First-principles data

compound, space group, case, method, calculated energy band gap [eV], lab value
Bi2Si2O7, C2/m, -, DD-r2SCANH, 4.31, -
Na3SrNp2S6, #12, -, HSE06, 0.12, -
Sc3AgAu2, P4/mmm, -, r²SCAN, 0.00, -
Sc4Ga2N, I4/mmm, -, LDA, 0.00, -
Ac3Si2O7Cl3, #4, -, r²SCAN, 5.88, -
CaAl3Zn, #107, -, LAK, 0.00, -
Cs3CaMg2Br9, #164, -, HSE06, 4.74, -
SrMo2Ge2C, P4/mmm, -, rev-vdW-DF2, 0.00, -
Lu2Mo4O15, P21/c, -, HSE06, 4.93, -
NbW2Mo3, #65, -, HSE06, 0.00, -
Ti4NiAg, P4/mmm, +1% biaxial strain in the (110) plane, r2SCAN+rVV10, 0.00, -
(010) SrGaSb surface, #62, 9.7 Å thick film, HSE06, 0.22, -
Pb4Zr3TiO12, I4mm, -, DD-r2SCANH with spin-orbit coupling, 3.53, -
La2YSe3, #70, -, HSE06, 0.00, -
AcBeGaO4, #82, -, HSE06, 5.34, -
Hf4Zr2FeAs2, Amm2, -2% uniaxial strain along [010], HSE06, 0.00, -
Rb(NH3)2Cl, Ibam, -, HSE06, 6.09, -
C16H30Cl4N4O2U, #2, -, HSE06, 3.94, -
MnI2F2, #65, -, HSE06, 0.00, -
GdY2Sc2ZrO12, #8, -, HSE06, 5.09, -
TlAsO3, R-3, -, HSE06, 3.05, -
AgAl11O17, Cmcm, -, HSE06, 5.00, -
Fr2ThI6, #164, -, HSE06, 4.10, -
RhSbAs, #4, ISPIN = 1, r²SCAN, 0.30, "RhSbAs (P21/c): band gap = 0.4 eV (ceramic, 300 to 500 K, thermal gap, approximate, resistivity vs temperature)"